Simulation summary

V5Ru6Zn (space group Immm) was studied in r2SCAN, where its states at the Fermi level equals 0.72 per eV per atom.